Simulation summary

Formula, Symmetry, Functional, Result
TiVBe2Si2, P-3m1, r2SCAN, unit-cell volume 71.64 Å³; number of atoms in the cell 6; volume per atom 11.94 Å³
Co3TeO6, P-1, PBE+U, volume of the unit cell 230.8 Å³; number of atoms in the cell 20
rhombohedral SnTiO3, R-3c, r2SCAN, "cell volume (hexagonal axes, Z = 6) 358.2 Å³"
Zr4Mo, C2/m, SOGGA, volume of the conventional unit cell 203.9 Å³; number of atoms in the cell 10; volume per atom 20.39 Å³
omega-phase zirconium, -, r2SCAN, volume of the unit cell (3 atoms) 69.42 Å³
orthorhombic OsNb11, Immm, r2SCAN+rVV10, conventional cell volume 418.0 Å³; number of atoms in the cell 24
ScPtSi, Pnma, PBE, volume of the conventional unit cell 201.5 Å³; number of atoms in the cell 12
orthorhombic Sn3MgSc, Pbcm, r2SCAN, unit cell volume (Z = 4) 473.2 Å³; volume per atom 23.66 Å³
hexagonal AgRbSe, P6_3/mmc, r2SCAN+rVV10, cell volume V (6 atoms) 172.9 Å³
tetragonal GaZnAl4, P4/mmm, HSE06, unit cell volume 97.84 Å³; number of formula units Z 1
tetragonal cuprous aluminum tetrabromide, I-4, PET-MAD-S 1.6 (machine-learned potential), conventional cell volume (12 atoms) 354.1 Å³
tetragonal Al2Mo5Ru, P-4m2, SOGGA11, unit-cell volume (8 atoms) 119.5 Å³
orthorhombic SnAgNaTe2, Pnma, r2SCAN+rVV10, volume of the unit cell (20 atoms) 562.6 Å³
SiSe2, P-3m1, r2SCAN+D3(BJ), conventional cell volume (3 atoms) 64.47 Å³; volume per atom 21.49 Å³
trigonal SnLa2I2, P-3m1, r2SCAN+rVV10, unit cell volume (5 atoms) 201.4 Å³; volume per atom 40.28 Å³
orthorhombic GaIn3As4, Pmm2, WC, unit-cell volume 218.5 Å³; number of formula units Z 1
tetragonal Sr4GeS5, I4/mmm, WC, unit cell volume (Z = 2) 512.8 Å³
tetragonal Al2NbMo, P4/mmm, LDA, unit cell volume 61.27 Å³; number of formula units Z 1; volume per atom 15.32 Å³
beta-tin(II) selenide, -, r2SCAN+rVV10, conventional cell volume (8 atoms) 211.6 Å³
monoclinic Ti5ZrC6, C2/m, r2SCAN, cell volume V 255.6 Å³; number of formula units Z 2
L12 Ni3Sn, Pm-3m, optB88-vdW, volume of the unit cell 52.04 Å³; number of formula units Z 1; volume per atom 13.01 Å³
cubic zinc monoselenide, -, PBE+D3(BJ), unit cell volume 186.6 Å³; number of atoms in the cell 8
rhombohedral CdP2SnS6, R-3, rev-vdW-DF2, "volume of the conventional unit cell (hexagonal axes, 60 atoms) 1384 Å³"
Hf4InGeN2, P-6m2, r2SCAN+SOC, unit-cell volume 127.4 Å³; number of formula units Z 1